Computed values

r²SCAN+rVV10 run on Rb2NaZn2H5C4O14 in No. 14 finished: electron density-of-states effective mass = 0.65 m_e, effective conduction band density of states (300 K) = 1.3e+19 per cm³, energy offset of the second conduction band from the first = 0.56 eV, hole effective mass = 13 m_e, effective hole mass for density of states calculations = 12 m_e, valence-band effective DOS at 300 K = 1.1e+21 per cm³